DFT results

We ran PBEsol on Al2Te3 (aluminum telluride) (I4_1md, No. 109) and found that its conventional cell volume (Z = 4) is 688.5 Å³ and its volume per atom is 34.43 Å³.
We ran r2SCAN on ordered Sn0.5625Si0.4375 (P3m1, No. 156) and found that its cell volume is 449.3 Å³ and its number of atoms in the cell is 16.
When yavapaiite-type BaMo(PO4)2 is calculated with r2SCAN, the cell volume (Z = 2) is 341.0 Å³.
When WHfSi2 (tungsten hafnium silicide) (P-6m2, No. 187) is calculated with PBE, the unit cell volume (4 atoms) is 65.72 Å³.